{"formula": "orthorhombic CrAlSi", "sg": "Fdd2, No. 43", "xc": "r²SCAN", "plasma frequency [eV]": 2.71, "rms Fermi velocity [×10⁵ m/s]": 4.14, "resistivity times mean free path [×10⁻¹⁶ Ω m²]": 30.1, "lowest plasma frequency [eV]": 2.65, "highest plasma frequency [eV]": 2.74, "resistivity times mean free path along best axis [×10⁻¹⁶ Ω m²]": 27.3}
{"formula": "trigonal MgCd3S3Se", "sg": "P3m1, No. 156", "case": "-2.4% isotropic strain within the (0001) plane", "xc": "GGA-PBEsol", "volume [Å³ per atom]": 24}
{"formula": "rhombohedral Ba2LaRuO6", "sg": "R-3, No. 148", "xc": "r²SCAN", "Curie Weiss temperature [K]": -183}
{"formula": "orthorhombic In3Al2NSb4", "sg": "Imm2, No. 44", "xc": "GGA-PBEsol", "density of states within about 0.2 eV of the Fermi level [states/eV per atom]": 0.090}
{"formula": "Y2Ru2O7 pyrochlore", "case": "temperature: 600 K", "xc": "r²SCAN", "median free path (heat carriers) [nm]": 51, "median speed (heat carriers) [km/s]": 3.7, "median lifetime (heat carriers) [ps]": 11}
{"formula": "Mg2CrRh9", "sg": "P4/mmm", "xc": "r²SCAN", "largest spin moment within a sphere [μB]": 2.59}
{"formula": "tetragonal Li2BaAsP", "sg": "I4mm, No. 107", "xc": "r²SCAN", "formation energy [eV per atom]": -1.0}
{"formula": "orthorhombic Hf3N4", "sg": "Pnma, No. 62", "xc": "r²SCAN", "nearest neighbours (Hf–N) [Å]": 2.08}